Simulation summary

- Ca2Ir2Sn [C2/c]: r²SCAN K0 88 GPa
- Sc3PdN [Pm-3m]: r²SCAN volume per atom 17 Å³ per atom
- Ir3Ge2Te [Pnma, no. 62]: r²SCAN+rVV10 formation enthalpy -0.2 eV per atom
- ZrNb2Ge2 [P4/mbm]: r²SCAN number of electrons in occupied 4d states per Zr atom 3.0, centroid of the occupied Zr 4d PDOS (EF = 0) -2.25 eV, number of electrons in occupied 4d states per Nb atom 4.4, centroid of the occupied Nb 4d PDOS (EF = 0) -2.50 eV, number of electrons in occupied 4s states per Ge atom 1.2, centroid of the occupied Ge 4s PDOS (EF = 0) -9.81 eV
- La3Rh4Ge2 [C2/m, no. 12]: r²SCAN avg. Im ε_inter for λ from 800 to 2500 nm 31
- Ti2C(111) on top of Pt6Si5(001): r²SCAN+rVV10 interfacial work of separation 4.90 J/m^2, shortest nearest-neighbor distance across the interface 2.46 Å, CPD -0.28 eV
- CsNaTiO3 [Cmcm, no. 63], H at an interstitial site, growth conditions giving the lowest defect formation energy: r²SCAN with HSE06 band edges defect formation energy at mid-gap 1.00 eV
- melt-quenched amorphous AlYLaOx (Al:Y:La = 62:31:7): r²SCAN+rVV10 (remark: a learned potential made the glass) optical dielectric constant 3.26, relative permittivity εr (static) 12.5
- Cu2HgSnSeS3 [Cm, no. 8], F incorporated on the Se sublattice, growth conditions giving the lowest defect formation energy: r²SCAN with HSE06 band edges defect formation energy at mid-gap 0.83 eV
- Ca6Au5Sb [Immm, no. 71]: r²SCAN reflectance at a wavelength of 450 nm 41 %, reflectance at a wavelength of 550 nm 58 %, reflectance at a wavelength of 633 nm 55 %, reflectance at a wavelength of 650 nm 55 %
- Si2TeS [P2_1, no. 4], temperature: 300: r²SCAN+rVV10 LTC in the direction of easiest heat flow at room temperature from the phonon Boltzmann equation at the r2SCAN level 13.38 W m-1 K-1, directionally averaged lattice thermal conductivity κl at room temperature for a monoisotopic composition (Peierls–Boltzmann equation, r2SCAN) 8.26 W m-1 K-1, four-phonon scattering fraction for heat-carrying modes at room temperature from the Boltzmann transport equation with r2SCAN 14.7 %, cutoff MFP giving half of the total lattice thermal conductivity at room temperature by the BTE with the r2SCAN meta-GGA 23.8 nm, lattice thermal conductivity κa at room temperature from r2SCAN BTE calculations 9.70 W m-1 K-1, lattice thermal conductivity along the b axis at room temperature (BTE, r2SCAN) 13.38 W m-1 K-1
- GaAl2Sb3 [Cc, no. 9], antisite Sb on the Al sublattice, crystallographic site 4a located at 0.0, 0.42, 1.0: r²SCAN+rVV10 with HSE06 band edges ε(2+/1+) − Ev 0.47 eV, Ec − ε(2+/1+) 1.11 eV, ε(1+/0) − Ev 0.83 eV, donor ionization energy (1+/0) 0.75 eV, acceptor ionization energy (0/1−) 1.43 eV, Ec − ε(0/1−) 0.16 eV
- Re2SSeTe2 [P3m1]: r²SCAN+rVV10 theoretical bandgap energy 0.0 eV
- Nb3As [Pm-3n, no. 223]: GGA-PBEsol ρ(300 K) 56 μΩ cm
- ScRu2Sn [P4/mmm, no. 123]: r²SCAN ε2 at 0.5 eV excluding the intraband (Drude) term 30, ε2 at 0.75 eV excluding the intraband (Drude) term 8.1, ε2 at 1 eV excluding the intraband (Drude) term 4.7, ε2 at 1.25 eV excluding the intraband (Drude) term 7.9, ε2 at 1.5 eV excluding the intraband (Drude) term 13, ε2 at 2 eV excluding the intraband (Drude) term 14
- Ca2Ir4Ge3As [P-4m2, no. 115]: r²SCAN average Bader volume per Ca atom 13.1 Å3, average Bader volume per Ir atom 22.9 Å3, average Bader volume per Ge atom 15.2 Å3, average Bader volume per As atom 16.8 Å3